Computed values

Calculations on BaSn2PAs (No. 99) with DFT-PBEsol yield a volume of the unit cell of 165.6 Å³ and a number of atoms in the cell of 5.

Calculations on La2Cu2In (No. 127) with PBE+D3 yield a unit cell volume (10 atoms) of 237.4 Å³ and a volume per atom of 23.74 Å³.

With DFT (r2SCAN), we obtain for Zn4AsS2Br (No. 82) a unit cell volume (16 atoms) of 351.0 Å³ and a volume per atom of 21.94 Å³.

Calculations on ScNi4In (No. 216) with r²SCAN+rVV10 yield a volume of the unit cell (Z = 4) of 315.8 Å³ and a volume per atom of 13.16 Å³.

Calculations on rock-salt ScSe with PET-OMat-S (machine-learned potential) yield a volume of the unit cell (8 atoms) of 164.7 Å³ and a volume per atom of 20.59 Å³.

With PET-OMat-S (machine-learned potential), we obtain for Co6ZnGaSi4 (No. 191) a volume of the conventional unit cell (12 atoms) of 155.9 Å³.

Calculations on PbSrTi2O6 (No. 99) with MACE-MPA-0 (machine-learned potential) yield a unit cell volume of 126.2 Å³ and a number of formula units Z of 1.

Calculations on LaFe3Sn2 (No. 191) with MACE-MPA-0 (machine-learned potential) yield a unit-cell volume (Z = 1) of 115.1 Å³ and a volume per atom of 19.19 Å³.

Calculations on Sc3AlO (No. 221) with r²SCAN+rVV10 yield a cell volume of 82.95 Å³ and a number of formula units Z of 1.

With r²SCAN+rVV10, we obtain for C22H12S4 (No. 2) a conventional cell volume of 813.2 Å³ and a number of atoms in the cell of 76.

With DFT (r2SCAN), we obtain for Cr2Cu5Ni (No. 139) a cell volume V (16 atoms) of 195.7 Å³.

With DFT (r2SCAN), we obtain for Sr2LaRuO6 (No. 148) (remark: not the ground state) a unit cell volume (hexagonal axes, 30 atoms) of 443.5 Å³ and a volume per atom of 14.78 Å³.